Calculated properties

When CuAlO2 (R-3m) is measured, the linear thermal expansion coefficient is 4.1 10⁻⁶/K (delafossite, along c, 298 to 1273 K) and the standard entropy is 67 J/(mol K) (298 K).
Task: estimate the r2SCAN meta-GGA result for delafossite CuAlO2 in #166.
Answer: average linear thermal expansion coefficient at 300 K 5.961 ppm/K, thermodynamic Grüneisen parameter γth at 300 K 1.112, molar heat capacity at constant pressure and 300 K 70.28 J/(mol K) and entropy at 298.15 K 63.72 J/(mol K)

As measured, CsBr (CsCl structure, Pm-3m) has a heat capacity of 51.8 J/(mol K) (300 K). As measured, CsBr (Pm-3m) has a Grüneisen parameter of 1.93 (expansion) and a standard entropy of 113 J/(mol K) (298 K). As measured, CsBr (cubic, Pm-3m) has a linear thermal expansion coefficient of 47 10⁻⁶/K (273 K).
Task: estimate the DFT (PBEsol) result for rock-salt CsBr.
Answer: average linear thermal expansion coefficient at 300 K 37.35 ppm/K, thermodynamic Grüneisen parameter γth at 300 K 1.595, molar heat capacity at constant pressure and 300 K 52.18 J/(mol K) and entropy at 298.15 K 117.04 J/(mol K)

Measurements on CoSi2 (Fm-3m) find a linear thermal expansion coefficient of 10.14 10⁻⁶/K, a heat capacity of 65.47 J/(mol K) (298.15 K) and a standard entropy of 15.3 cal/(mol K) (CaF2 type, 298 K).
Q: What does PET-OMAD-S (machine-learned potential) give for CaF2-type CoSi2?
A: The average linear thermal expansion coefficient at 300 K is 6.425 ppm/K, the thermodynamic Grüneisen parameter γth at 300 K is 1.341, the molar heat capacity at constant pressure and 300 K is 63.69 J/(mol K) and the entropy at 298.15 K is 59.34 J/(mol K).

Task: estimate the r2SCAN meta-GGA result for InBiO4 in #65.
Answer: average linear thermal expansion coefficient at 300 K 3.836 ppm/K, thermodynamic Grüneisen parameter γth at 300 K 0.717, molar heat capacity at constant pressure and 300 K 118.74 J/(mol K) and entropy at 298.15 K 132.12 J/(mol K)

Q: What does r2SCAN meta-GGA give for RuPdAl2 in #123?
A: The average linear thermal expansion coefficient at 300 K is 8.661 ppm/K, the thermodynamic Grüneisen parameter γth at 300 K is 1.916, the molar heat capacity at constant pressure and 300 K is 90.96 J/(mol K) and the entropy at 298.15 K is 101.36 J/(mol K).

Q: What does PET-OMAD-S (machine-learned potential) give for SrCd2C3N6 in #12?
A: The average linear thermal expansion coefficient at 300 K is 10.24 ppm/K, the thermodynamic Grüneisen parameter γth at 300 K is 1.081, the molar heat capacity at constant pressure and 300 K is 213.2 J/(mol K) and the entropy at 298.15 K is 259.9 J/(mol K).

When InN (P63mc) is measured, the heat capacity is 41.7 J/(mol K) (298 K) and the standard entropy is 10.4 cal/(mol K) (298.15 K). When InN (wurtzite, P63mc) is measured, the linear thermal expansion coefficient is 3.8 10⁻⁶/K (298 K).
Q: What does DFT (PBEsol) give for cubic InN?
A: The average linear thermal expansion coefficient at 300 K is 3.877 ppm/K, the thermodynamic Grüneisen parameter γth at 300 K is 0.749, the molar heat capacity at constant pressure and 300 K is 39.32 J/(mol K) and the entropy at 298.15 K is 45.86 J/(mol K).

Q: What does r2SCAN meta-GGA give for Y2CuIn in #225?
A: The average linear thermal expansion coefficient at 300 K is 16.12 ppm/K, the molar heat capacity at constant pressure and 300 K is 101.84 J/(mol K) and the entropy at 298.15 K is 188.16 J/(mol K).

As measured, MgO (Fm-3m) has a linear thermal expansion coefficient of 13 10⁻⁶/K (periclase), a Grüneisen parameter of 1.54 (NaCl structure, from thermal data), a heat capacity of 37.15 J/(mol K) (periclase, 298 K) and a standard entropy of 26.94 J/(mol K) (periclase, 298 K).
Task: estimate the PET-OMAD-S (machine-learned potential) result for MgO.
Answer: average linear thermal expansion coefficient at 300 K 10.96 ppm/K, thermodynamic Grüneisen parameter γth at 300 K 1.607, molar heat capacity at constant pressure and 300 K 37.92 J/(mol K) and entropy at 298.15 K 27.76 J/(mol K)

Task: estimate the PET-OMAD-S (machine-learned potential) result for ordered GeTe0.75Se0.25 in #160.
Answer: average linear thermal expansion coefficient at 300 K 17.20 ppm/K, thermodynamic Grüneisen parameter γth at 300 K 1.269, molar heat capacity at constant pressure and 300 K 49.58 J/(mol K) and entropy at 298.15 K 86.28 J/(mol K)

Q: What does r2SCAN meta-GGA give for NiAu3In8 in #221?
A: The average linear thermal expansion coefficient at 300 K is 16.73 ppm/K, the thermodynamic Grüneisen parameter γth at 300 K is 2.109, the molar heat capacity at constant pressure and 300 K is 304.3 J/(mol K) and the entropy at 298.15 K is 536.2 J/(mol K).

Q: What does DFT (PBEsol) give for CsSiH3 in #11 (remark: doubtful)?
A: The average linear thermal expansion coefficient at 300 K is 55.45 ppm/K, the thermodynamic Grüneisen parameter γth at 300 K is 1.450, the molar heat capacity at constant pressure and 300 K is 80.60 J/(mol K) and the entropy at 298.15 K is 119.35 J/(mol K).